Simulation summary

Q: What does r2SCAN give for monoclinic Al₂Ca₃As₄ (C2/c)?
A: The volume of the unit cell (36 atoms) is 870.8 Å³.

Task: estimate the HISS result for monoclinic Ga₂ZnS₂Te₂ (C2).
Answer: volume of the unit cell 359.7 Å³, number of atoms in the cell 14 and volume per atom 25.69 Å³

Q: What does AM05 give for tetragonal GaPd₅P (P4/mmm)?
A: The volume of the unit cell is 101.1 Å³, the number of atoms in the cell is 7 and the volume per atom is 14.44 Å³.

Q: What does PBE give for cubic MoFe₃ (Fm3̄m)?
A: The volume of the unit cell is 200.4 Å³ and the number of formula units Z is 4.

Task: estimate the r2SCAN result for orthorhombic RuMoB (Pnma).
Answer: volume of the unit cell (12 atoms) 139.7 Å³ and volume per atom 11.64 Å³

Task: estimate the PBE result for monoclinic Ge₂SiN₄ (Cc).
Answer: volume of the unit cell (28 atoms) 307.5 Å³

Task: estimate the HSE06 result for triclinic Ge₄Se₅O₃ (P1).
Answer: volume of the unit cell (12 atoms) 287.1 Å³

Task: estimate the OFR2 result for trigonal Al₄N₃P (P3m1).
Answer: volume of the unit cell (8 atoms) 100.0 Å³

Task: estimate the LDA result for tetragonal YNaGe₂N₄ (I4̄).
Answer: volume of the unit cell 195.5 Å³, number of atoms in the cell 16 and volume per atom 12.22 Å³

Task: estimate the MACE-MPA-0 (machine-learned potential) result for orthorhombic Cu₅Ag (Amm2).
Answer: volume of the unit cell 157.6 Å³ and number of atoms in the cell 12

Q: What does PBEsol give for L12 Co₃Ti (Pm3̄m) (remark: doubtful: the run may have ended in a false, metastable or unconverged electronic or spin state)?
A: The volume of the unit cell (4 atoms) is 44.65 Å³ and the volume per atom is 11.16 Å³.

Task: estimate the HSE06 result for tetragonal SnOsBe (I4mm).
Answer: volume of the unit cell (6 atoms) 85.55 Å³

Task: estimate the r2SCAN result for BaBiPtO6 (P312).
Answer: volume of the unit cell 148.1 Å³, number of formula units Z 1 and volume per atom 16.46 Å³

Task: estimate the r2SCAN result for monoclinic SrGeSe₃ (C2/m).
Answer: volume of the unit cell (20 atoms) 565.9 Å³ and volume per atom 28.30 Å³

Q: What does AFQMC give for AlAs?
A: The volume of the unit cell (Z = 4) is 183.2 Å³.

Task: estimate the PBE result for fcc Co.
Answer: volume of the unit cell (4 atoms) 43.64 Å³

Task: estimate the r2SCAN result for orthorhombic PtNiY₂ (Amm2).
Answer: volume of the unit cell 169.8 Å³, number of atoms in the cell 8 and volume per atom 21.22 Å³

Q: What does PBEsol give for tetragonal PbZr₃O₈ (I4̄2m)?
A: The volume of the unit cell (Z = 2) is 277.9 Å³.

Task: estimate the PBE result for tetragonal FeLiK₂H₆ (P4/mmm).
Answer: volume of the unit cell 118.8 Å³ and number of atoms in the cell 10

Q: What does PBEsol give for cubic Fe₄RuHf (F4̄3m)?
A: The volume of the unit cell (Z = 4) is 303.9 Å³ and the volume per atom is 12.66 Å³.

Q: What does r2SCAN give for Sr4CdZnP4 (Pmm2)?
A: The volume of the unit cell is 261.8 Å³ and the number of formula units Z is 1.

Task: estimate the PBE+D3(BJ) result for rhombohedral ordered MgSn₀.₅Ge₀.₅O₃ (R3).
Answer: volume of the unit cell (hexagonal axes, 30 atoms) 322.6 Å³

Task: estimate the PBEsol result for Ru3Mo (Pm-3m).
Answer: volume of the unit cell (4 atoms) 55.27 Å³

Q: What does HSE06 give for monoclinic MnSiO₃ (P2₁/c)?
A: The volume of the unit cell (Z = 8) is 469.6 Å³.